| compound | space group | system | theory | result |
|---|---|---|---|---|
| Mg₂CdZn₂Se₅ (magnesium cadmium zinc selenide) | Imm2, orthorhombic | (010) facet, top layer MgSe, then MgSe, from the bulk band edges | r2SCAN+rVV10 | surface ionization energy 5.92 eV |
| cryolite-type Na₃MnF₆ | - | - | r2SCAN+U | elastic constant C44 24.6 GPa; elastic constant C55 22.5 GPa; elastic constant C66 24.0 GPa; elastic constant C15 -2.3 GPa; elastic constant C25 4.7 GPa; elastic constant C35 -5.9 GPa |
| K₃Sr₂UTe₆ (potassium strontium uranium telluride) | C2/m, monoclinic | - | r2SCAN+rVV10 | effective mass of electrons along the crystallographic a axis 2.1 m_e; conduction-band effective mass along b 7.3 m_e; electron effective mass perpendicular to the ab plane 18 m_e |
| Na₃MoO₄Cl | P4/nmm, tetragonal | - | SCAN | calculated VBM–CBM gap 4.78 eV |